DFT results

## C2/m Ni3Sn4(20-1) on top of Cmce LaOS(111)
r2SCAN+rVV10 with HSE06 band edges results
remark: this method failed a lab check: a barrier's change between two metals on one substrate
electron barrier: 1.70 eV
hole barrier: 0.81 eV

## interface between YPd3 and InP(100)
r2SCAN with HSE06 band edges results
remark: this method failed its lab check
electron barrier: 0.41 eV
hole barrier: 0.93 eV

## Pbcn Mo2C(010) on top of P6_3mc GaN(10-10)
r2SCAN+rVV10 with HSE06 band edges results
remark: this method failed a lab check: a barrier's change between two metals on one substrate
electron barrier: 0.699 eV
hole barrier: 2.50 eV

## Rh(111) in contact with α-silicon nitride-type Si3N4(0001)
r2SCAN+rVV10 with HSE06 band edges results
electron barrier: 4.01 eV

## RhSn on ZnO(10-10)
r2SCAN with HSE06 band edges results
remark: this method failed its lab check
electron barrier: 0.17 eV
hole barrier: 2.33 eV

## Y(0001) on HfGeO4(112) (scheelite structure)
r2SCAN+rVV10 with HSE06 band edges results
electron barrier: 1.73 eV

## Sb on AlGaSb2(001)
r2SCAN with HSE06 band edges results
remark: this method failed a lab check: a barrier's change between two contacts on one III–V crystal; this method failed a lab check: a barrier's change between two nitrides or other such compounds on Si or Ge
electron barrier: 0.46 eV
hole barrier: 0.39 eV

## Ag(001) in contact with baddeleyite-type HfO2(001)
r2SCAN+rVV10 with HSE06 band edges results
electron barrier: 1.53 eV

## Fm-3m Al(110) on C2/m BaBiO3(10-1)
r2SCAN+rVV10 with HSE06 band edges results
remark: this method failed a lab check: a barrier's change between two metals on one substrate
electron barrier: -0.33 eV
hole barrier: 0.92 eV

## R-3m Sb(0001) on top of Ia-3 La2O3(110)
r2SCAN+rVV10 with HSE06 band edges results
remark: this method failed a lab check: a barrier's change between two metals on one substrate
electron barrier: 2.44 eV
hole barrier: 2.47 eV

## Im-3m Nb(110) on top of P2_1/c NdCuS2(001)
r2SCAN+rVV10 with HSE06 band edges results
remark: this method failed a lab check: a barrier's change between two metals on one substrate; 4f levels left out
electron barrier: 0.899 eV
hole barrier: 1.17 eV

## Fm-3m ZrN(100) on top of P2_13 RuSi(100)
r2SCAN+rVV10 with HSE06 band edges results
remark: this method failed a lab check: a barrier's change between two metals on one substrate
electron barrier: 0.44 eV
hole barrier: 0.26 eV